Simulation summary

Compound  Symmetry  Theory  Absorption of a small sphere in water (400 to 700 nm) [μm²/μm³]  Absorption of a small sphere in water (700 to 1350 nm) [μm²/μm³]
Bi2Sb2Te3  No. 166  r2SCAN+rVV10  8.3  2.0
Pd2AuIn2  No. 36  r2SCAN meta-GGA  22  4.5
SrY3In4  No. 123  r2SCAN meta-GGA  15  4.4
Zr3NiAu2Al3  P-62m  r2SCAN meta-GGA  14  4.8
Rh3Zn2Al  Cmmm  r2SCAN meta-GGA  19  7.9
MgCu2  P63/mmc  r2SCAN meta-GGA  21  1.3
La2PdAu3In4  P-4m2  r2SCAN meta-GGA  22  6.2
VWMo2  No. 225  r2SCAN meta-GGA  11  3.9
Ca2AgZn  No. 123  r2SCAN meta-GGA  39  5.8
Ta3W2Ru  No. 123  r2SCAN meta-GGA  11  4.1
Ba2Mg12Ag5  R-3m  r2SCAN meta-GGA  19  3.8
Ba5Pt2Ag  No. 140  r2SCAN meta-GGA  31  8.6
ZnTi3N2  P63/mmc  r2SCAN meta-GGA  16  4.5
La3Pd2AgIn3  P-62m  r2SCAN meta-GGA  18  4.9
cubic perovskite SrNbO3  No. 221  r2SCAN meta-GGA  16  50
Y4NiPd  No. 15  r2SCAN meta-GGA  22  6.8
AuSn5As4  I4/mmm  r2SCAN meta-GGA  7.5  2.5
Mg2CuZn2  No. 59  r2SCAN meta-GGA  9.1  3.0
Zr4AlC2S  No. 187  r2SCAN meta-GGA  16  5.9
CoNi2Cu  No. 123  r2SCAN meta-GGA  15  3.2
AuInBi  No. 12  r2SCAN+rVV10  13  2.6
ScTi2GaC  No. 123  r2SCAN meta-GGA  9.9  3.5
ScZr6Co2  Immm  r2SCAN meta-GGA  13  4.3
Sr2LaGaO  No. 123  r2SCAN+rVV10  23  5.7
YPt2Zn3  No. 191  r2SCAN meta-GGA  29  3.9
LaRh5P2  No. 71  r2SCAN meta-GGA  14  4.1
Mg3Pt5  No. 65  r2SCAN meta-GGA  16  4.5
Sr2Pd6InSi  No. 12  r2SCAN meta-GGA  19  7.9
Y3Pd2Cu  P21/m  r2SCAN meta-GGA  24  6.4
Ba2PtAgZn  No. 11  r2SCAN meta-GGA  25  7.5
La2Au2Si3  No. 63  r2SCAN meta-GGA  14  4.6
Ti5NbAl4  No. 123  r2SCAN meta-GGA  14  4.1